Simulation summary

We ran DFT-r2SCAN on CaMgF$_4$ (Cmc2$_1$, #36) and found that its largest coupling of a shear thickness vibration is 59.2 %.
We ran DFT-PBEsol on SrCdZnO$_3$ (Cc, #9) and found that its largest coupling of a shear thickness vibration is 48.5 %, its largest transverse coefficient e31,f of a clamped film is 2.56 C/m² and its largest harvesting figure e31,f²/ε is 41.6 GPa.